| formula | space group | case | theory | result |
|---|---|---|---|---|
| Mg3Te2S | Cc | temperature: 300, grain: 20, mass of: Te, mass: 79.0 | Boltzmann equation in r2SCAN+rVV10, with Te's mass set to 79 | κl,avg (300 K, BTE, r2SCAN, mass of one element modified) 8.49 W/m-K; maximum directional κL at room temperature from the r2SCAN phonon Boltzmann transport equation with one element's mass modified 9.14 W/m-K; lowest directional κL at room temperature (r2SCAN, phonon BTE, mass of one element altered) 7.70 W/m-K; ratio of κph along the most conductive direction to that along the least conductive at room temperature with one element assigned a different mass (Boltzmann transport, r²SCAN meta-GGA) 1.19; orientationally averaged lattice thermal conductivity κl at room temperature with monoisotopic elements and mass substitution on one species (Peierls–Boltzmann equation, r2SCAN) 8.70 W/m-K; mean fractional linewidth ⟨Γ/ω⟩ at room temperature from the phonon BTE (r2SCAN, one element assigned a different mass) 0.96 % |
| In5Bi | R32 | neutral In vacancy (V_In) (next to 3 Bi and 9 In), 24-atom host supercell | DFT (PBEsol) | mean outward relaxation of the nearest neighbours around the defect -0.074 Å; largest displacement of a host atom 0.250 Å |
| AgSnAsS4 | Imma | - | r2SCAN meta-GGA | volume per atom 22.2 Å³ per atom |
| Hf2TiAl | Fm-3m | - | DFT (PBEsol) | volume per atom 18.7 Å³ per atom |